MnNbRu2 in C2/m; SevenNet-l3i5 (machine-learned potential); cell volume: 119.0 Å³; number of atoms in the cell: 8